Calculations on the (11-20) surface plane of RuPt (R-3m, rhombohedral) (8.1-Å-thick slab) with MS-PBEl yield a work function of 4.90 eV.
Calculations on the (131) surface plane of Hf6N5 (C2/m, monoclinic) with PBEsol yield a work function of 2.73 eV.
With r2SCAN+D3(BJ)-ATM, we obtain for the (101) surface plane of V5S4 (I4/m, tetragonal) (5.9-Å-thick slab) a work function of 3.83 eV.
With r2SCAN, we obtain for the (100) surface plane of SrIrPdGa2 (P4/nmm, tetragonal) (8.7-Å-thick slab) a work function of 3.71 eV.
Calculations on the (100) surface plane of YRhGe (Pnma, orthorhombic) (terminated by half a layer of Y over Rh) with r2SCAN yield a work function of 3.59 eV.
Calculations on the (10-11) surface of Ti2TlC (P63/mmc) (ending in Tl over Ti and C) with r2SCAN yield a work function of 3.99 eV.
With r2SCAN, we obtain for the (107) surface plane of Co4Pd3 (I4/mmm, tetragonal) a work function of 4.82 eV.
With r2SCAN, we obtain for the (100) surface plane of Ta2Au (P4_2/mnm, tetragonal) (terminated by Au over 2 Ta) a work function of 4.71 eV.